1. YZrP₂ (space group R-3m): PET-OMat-S (machine-learned potential) volume of the conventional unit cell (hexagonal axes, 12 atoms) 244.0 Å³, volume per atom 20.34 Å³
2. V (space group Im-3m): LDA volume of the conventional unit cell (2 atoms) 25.09 Å³
3. In₂AlP₂As (space group P3m1): GGA-PBEsol volume of the conventional unit cell (Z = 1) 147.1 Å³, volume per atom 24.52 Å³
4. Sc₂PtAuGe₂ (space group P3m1): r²SCAN volume of the conventional unit cell (6 atoms) 108.5 Å³, volume per atom 18.08 Å³
5. TiMo₆ (space group R-3m): r²SCAN volume of the conventional unit cell (hexagonal axes) 327.8 Å³, number of atoms in the cell 21
6. LaPtGe₃ (space group I4mm): GGA-PBE volume of the conventional unit cell 207.3 Å³, number of atoms in the cell 10
7. KNa2Ba2H5Br2 (space group I4/mmm): HSEsol volume of the conventional unit cell 508.1 Å³, number of formula units Z 2
8. SiN (space group Pnnm): HSE volume of the conventional unit cell (Z = 4) 99.36 Å³
9. Ga₂S₂Se (space group Imm2): PET-MAD-S 1.6 (machine-learned potential) volume of the conventional unit cell 228.8 Å³, number of formula units Z 2
10. BiInSn2Te4 (space group I-4m2): r²SCAN+rVV10 volume of the conventional unit cell (16 atoms) 508.3 Å³
11. Bi₂SnS₄ (space group Pnma): r²SCAN volume of the conventional unit cell (28 atoms) 738.9 Å³
12. WV₂Ru (space group Fm-3m): PET-OMAD-S (machine-learned potential) volume of the conventional unit cell (Z = 4) 217.9 Å³
13. Zr5Ru (space group C2/m): PET-OMat-S (machine-learned potential) volume of the conventional unit cell (Z = 2) 255.0 Å³, volume per atom 21.25 Å³
14. CsRbH₂I₄ (space group I422): GGA-PBEsol volume of the conventional unit cell 620.3 Å³, number of formula units Z 2
15. rutile GeO2 (space group P42/mnm): r²SCAN+rVV10 volume of the conventional unit cell (Z = 2) 55.44 Å³
16. TaW (space group R-3m): GGA-PBEsol volume of the conventional unit cell (hexagonal axes) 102.5 Å³, number of atoms in the cell 6
17. Pb₈TeSSe₆ (space group P2/m): MACE-MPA-0 (machine-learned potential) volume of the conventional unit cell 488.2 Å³, number of formula units Z 1
18. In₂CN₂O₂ (space group P6₃/mmc): HSE volume of the conventional unit cell (Z = 2) 174.8 Å³, volume per atom 12.49 Å³
19. Ti₂Sn (space group P6₃/mmc): GGA-PBEsol volume of the conventional unit cell (6 atoms) 105.9 Å³
20. Zn₃Al₂Te₆ (space group R3): LDA volume of the conventional unit cell (hexagonal axes, 33 atoms) 931.4 Å³
21. MgZrO₃ (space group R3c): r²SCANh volume of the conventional unit cell (hexagonal axes) 342.6 Å³, number of formula units Z 6, volume per atom 11.42 Å³
22. PbFCl-type CaFBr (space group P4/nmm): PET-MAD-S 1.6 (machine-learned potential) volume of the conventional unit cell 121.4 Å³, number of atoms in the cell 6
23. InGaO₃ (space group C2/m): r²SCAN volume of the conventional unit cell (Z = 4) 231.8 Å³, volume per atom 11.59 Å³
24. Na3ScAg2 (space group P4/mmm): GGA-PBE volume of the conventional unit cell (6 atoms) 159.7 Å³